formula & space group & theory & result \\
\hline
CuNCO & P21/m & HSE06+D3 & unit-cell volume (Z = 2) 116.3 Å³ \\
K$_2$SO$_4$ & Cmcm, No. 63 & DFT-PBE & cell volume (28 atoms) 485.5 Å³; volume per atom 17.34 Å³ \\
CaIn$_2$Ga$_2$ & I4/mmm, No. 139 & DFT (r2SCAN) & volume of the unit cell 236.8 Å³; number of atoms in the cell 10 \\
rhombohedral BN & - & DFT (LDA) & unit cell volume (hexagonal axes) 51.59 Å³; number of formula units Z 3 \\
Pd2AgGa8 & C2/m & DFT (r2SCAN) & unit cell volume 390.1 Å³; number of atoms in the cell 22 \\
K$_2$Ag$_2$TiS$_4$ & C222, No. 21 & WC & cell volume 437.1 Å³; number of formula units Z 2; volume per atom 24.28 Å³ \\
TaCoPtAl5 & Pmm2 & hybrid DFT (HSE06) & unit cell volume (8 atoms) 115.2 Å³ \\
CaCu$_2$SiTe$_3$S & Pc, No. 7 & PBEsol+D3(BJ) & unit cell volume (16 atoms) 395.0 Å³ \\
Zn$_2$InCl$_5$ & Fd-3m, No. 227 & r2SCAN+rVV10 & unit cell volume (Z = 16) 3468 Å³ \\
Ti$_2$CoIr & P4/mmm, No. 123 & DFT (r2SCAN) & volume of the conventional unit cell 57.04 Å³; number of formula units Z 1 \\
Nb$_3$N & Pnma, No. 62 & r2SCAN+SOC & cell volume 242.0 Å³; number of atoms in the cell 16; volume per atom 15.13 Å³ \\
KSr$_3$BiO$_6$ & C2, No. 5 & DFT (r2SCAN) & unit cell volume 394.0 Å³; number of formula units Z 2; volume per atom 17.91 Å³ \\
Cd$_2$ZnTe$_3$ & P3m1, No. 156 & DFT (r2SCAN) & volume of the conventional unit cell (Z = 1) 197.8 Å³ \\
AuAlSe$_2$ & C2/m, No. 12 & DFT-PBEsol & cell volume (Z = 2) 180.5 Å³ \\
SrIn$_2$Se$_4$ & Pnma, No. 62 & r2SCAN+rVV10 & unit cell volume (28 atoms) 714.8 Å³; volume per atom 25.53 Å³ \\
ordered ZnTe$_{0.75}$S$_{0.25}$ & R3m, No. 160 & DFT (r2SCAN) & conventional cell volume (hexagonal axes, 24 atoms) 630.2 Å³ \\